Computed values

Cd2InN (Cmcm, no. 63)
functional: MACE-MPA-0 (machine-learned potential)
unit cell volume: 322.1 Å³
number of atoms in the cell: 16